Simulation summary

| crystal | symmetry | method | calculated min. direct gap (G0W0, incl. SOC) [eV] | calculated difference between the direct and fundamental band gaps (G0W0+SOC) [eV] |
|---|---|---|---|---|
| GeSi7 | R-3m | G₀W₀@r2SCAN (with r2SCAN's spin-orbit coupling added) | 1.23 | 0.00 |
| magnesium indium sulfide | Pnma, orthorhombic | G₀W₀@r2SCAN (with r2SCAN's spin-orbit coupling added) | 3.09 | 0.00 |
| Sc2S3-type lutetium(III) selenide | - | G₀W₀@r2SCAN (with r2SCAN's spin-orbit coupling added) | 2.52 | 0.00 |
| AlSbSe2Zn2 | C222, orthorhombic | G₀W₀@r2SCAN (with r2SCAN's spin-orbit coupling added) | 1.73 | 0.00 |
| CuPt-ordered Ga0.5Al0.5As | - | G₀W₀@r2SCAN (with r2SCAN's spin-orbit coupling added) | 1.79 | 0.00 |